Computed values

DFT-r2SCAN gives the Pd-Ga compound PdGa8 (I4/mmm, no. 139) an energy above hull of 187 meV/atom, a cohesive energy of 2.95 eV/atom, a states at Fermi level of 0.42 per eV per atom, an unenhanced Sommerfeld coefficient of 8.91 mJ/(mol K²) and a density of 6.92 g/cm³.
DFT-r2SCAN gives the Sc-Pd-Pt compound Sc4Pd2Pt (R-3m, no. 166) an energy above hull of 86 meV/atom, a cohesive energy of 5.17 eV/atom, a states at Fermi level of 0.61 per eV per atom, an unenhanced Sommerfeld coefficient of 10.01 mJ/(mol K²), a density of 7.09 g/cm³ and a formation energy with spin-orbit coupling of -0.878 eV/atom.
DFT-r2SCAN gives the platinum copper germanide Pt14CuGe (Cmmm, no. 65) an energy above hull of 45 meV/atom, a cohesive energy of 5.53 eV/atom, a states at Fermi level of 0.86 per eV per atom, an unenhanced Sommerfeld coefficient of 32.3 mJ/(mol K²), a density of 19.56 g/cm³ and a formation energy with spin-orbit coupling of -0.061 eV/atom.
PBEsol+DMFT predicts that Co3Ni (Pm-3m) (at 4.5 GPa) has an electronic heat capacity coefficient γ of 74.84 mJ/(mol K²).